r²SCAN gives Cd substituting for Ag (site 3 of 3) in Ag3P11 [Cm] (1 in 6) an a of 13.07 angstrom, a b lattice parameter of 7.572 angstrom, a lattice parameter c of 6.650 angstrom, a ⟨d_NN⟩ (dopant site, 4-fold coordination) of 2.576 angstrom and a ΔV_atom/V_atom of 1.055 %.

HSE predicts that the point defect S_Zn in ordered ZnSe₀.₂₅S₀.₇₅ [P4̄3m, no. 215] has a (−/2−) charge transition level above the VBM of 1.90 eV and a (−/2−) charge transition level below the CBM of 1.16 eV.

HSE predicts that KVPO₄·H₂O [Pmn2₁, no. 31] has a largest absolute integrated magnetization in any V atomic sphere of 2.26 Bohr magnetons.

r²SCAN predicts that intermetallic La₂Pt₃Ga₂ [Cmcm, no. 63] has an interband contribution to ε_2 at 3 eV of 18 and an interband contribution to ε_2 at 5 eV of 7.6.